Computed values

| crystal | functional | distance to the next valence band [eV] |
|---|---|---|
| zinc orthosilicate-II | r²SCAN | 0.03 |